Simulation summary

GW (G0W0 from HSE06) gives CdHg2ZnTe4 (P-4m2) ((110) in-plane biaxial strain of -1%) a calculated smallest direct gap of 0.906 eV.

r2SCAN predicts that Sc3IrPd2 (P4/mmm) has a wavelength (dip in reflectance) of 410 nm and a reflectance (dip in reflectance) of 25 %.

r²SCAN+rVV10 gives Cs3Ba2US6 (C2/m) an electron mass (at 7° from [10−1]) of 4.0 m_e, an electron mass (at 2° from [101]) of 7.5 m_e and an electron mass (along b) of 7.5 m_e.

r²SCAN with spin–orbit coupling gives CoIr8 (I4/mmm) a magnetic anisotropy constant of 2.96 MJ/m³ and a magnetic anisotropy energy of 2.3 meV per magnetic atom.